Computed values

ScAlN2 [Pmc21]
functional: r2SCAN meta-GGA
quadrupole coupling size (Al): 2.60 MHz
highest NQR line (Al): 0.699 MHz

InTaCl6 [R-3m, #166]
functional: r²SCAN+rVV10
quadrupole coupling size (Ta): 83.3 MHz
highest NQR line (Ta): 17.9 MHz
field gradient Vzz (Cl): 7.92 ×10²¹ V/m²
field gradient's asymmetry (Cl): 0.46
quadrupole coupling size (Cl): 15.6 MHz
highest NQR line (Cl): 8.09 MHz

RbNa2BiI6 [R3, #146]
functional: r²SCAN+rVV10
quadrupole coupling size (Bi): 14.9 MHz
highest NQR line (Bi): 2.49 MHz

CsCaYI6 [P-31c, #163]
functional: r²SCAN+rVV10
quadrupole coupling size (I): 194 MHz
highest NQR line (I): 51.4 MHz

CrCo2Zn2 [I4/mmm, #139]
functional: r2SCAN meta-GGA
quadrupole coupling size (Co): 21.5 MHz
highest NQR line (Co): 4.61 MHz
field gradient Vzz (Zn): -1.16 ×10²¹ V/m²
field gradient's asymmetry (Zn): 0.00
quadrupole coupling size (Zn): 3.41 MHz
highest NQR line (Zn): 1.02 MHz

ZrInBi [I4/mmm, #139]
functional: r²SCAN+rVV10
quadrupole coupling size (In): 65.6 MHz
highest NQR line (In): 10.9 MHz
field gradient Vzz (Bi): -24.3 ×10²¹ V/m²
field gradient's asymmetry (Bi): 0.00
quadrupole coupling size (Bi): 248 MHz
highest NQR line (Bi): 41.3 MHz

CaMgAu5 [I-4m2]
functional: r2SCAN meta-GGA
quadrupole coupling size (Mg): 5.77 MHz
highest NQR line (Mg): 1.73 MHz

LaMg3Ni [P21/m, #11]
functional: r2SCAN meta-GGA
quadrupole coupling size (Ni): 26.4 MHz
highest NQR line (Ni): 13.5 MHz